{"formula": "triclinic Rb2PbO2", "sg": "P-1", "xc": "HSE06 with spin-orbit coupling, on the junction's k-mesh", "calculated band gap of the junction's crystal, with spin-orbit coupling [eV]": 2.70}